compound & symmetry & method & remark & result \\
\hline
Al₄Pb & I4/m, No. 87 & mBEEF & - & conventional cell volume (10 atoms) 193.2 Å³ \\
Ti₆ZnGa & Pm3̄, No. 200 & r2SCAN & - & conventional cell volume 128.2 Å³; number of formula units Z 1 \\
In₄Ga₃Sb₆As & R3m, No. 160 & PBEsol & - & conventional cell volume (hexagonal axes) 1307 Å³; number of atoms in the cell 42; volume per atom 31.12 Å³ \\
LaIrPtSi₂ & I4̄m2, No. 119 & r2SCAN+rVV10 & - & conventional cell volume 174.8 Å³; number of formula units Z 2; volume per atom 17.48 Å³ \\
Zr2MoN3 & Immm & LDA & - & conventional cell volume 131.1 Å³; number of atoms in the cell 12; volume per atom 10.93 Å³ \\
Na₅Al₃₂Ge₄ & P4mm, No. 99 & r2SCAN+rVV10 & - & conventional cell volume 733.5 Å³; number of formula units Z 1 \\
Co₂P₂O₇ & P2₁/c, No. 14 & HSE06 & not the ground state & conventional cell volume 239.2 Å³; number of formula units Z 2 \\
HgSnAs2 & I-42d & HSE06 & - & conventional cell volume (Z = 4) 455.4 Å³ \\